Calculated properties

Compound & Symmetry & Theory & Remark & Result \\
\hline
BiSm$_2$Tl$_3$Se$_6$ & C2/m & r2SCAN+rVV10 & - & hole effective mass at 9° from the c* axis 0.26 m0; effective mass of holes at 9° to the a-axis 0.46 m0; hole effective mass along [010] 0.51 m0 \\
AgPtTi$_2$ & P4/mmm & DFT-HSE06 & doubtful: it includes the strain energy of another functional's geometry & formation energy -0.3 eV per atom \\